Computed values

| Compound | Space group | Theory | Remark | Result |
|---|---|---|---|---|
| non-crystalline B44C56 (at.%, mass density 2.501 g cm⁻³) | - | r2SCAN+rVV10 | a learned potential made the glass | vibrational contribution to the entropy at 300 K 0.758 k_B per atom; zero-point energy 140 meV per atom |
| TaRhGe | F-43m | DFT-r2SCAN | - | phonon entropy at 50 K 6.3 J/(mol K); phonon entropy at 100 K 27.0 J/(mol K); phonon entropy at 200 K 65.7 J/(mol K); phonon entropy at 298 K 92.7 J/(mol K); phonon entropy at 600 K 143.1 J/(mol K); phonon entropy at 1000 K 180.9 J/(mol K) |
| SrRuSn2 | P2_1/m | DFT-r2SCAN | - | energy above the convex hull 50 meV per atom; cohesive energy per atom 4.07 eV/atom; electronic density of states at the Fermi level N(EF) 0.49 per eV per atom; band-structure Sommerfeld coefficient γ_band 4.64 mJ/(mol K²); crystal density 6.81 g/cm³; DFT+SOC formation energy -0.414 eV/atom |
| FeVO4·H2O | P-1 | r2SCAN+U | - | phonon entropy at 50 K 7.2 J/(mol K); phonon entropy at 100 K 32.4 J/(mol K); phonon entropy at 200 K 91.8 J/(mol K); phonon entropy at 298 K 144.0 J/(mol K); phonon entropy at 600 K 261.0 J/(mol K); phonon entropy at 1000 K 359.1 J/(mol K) |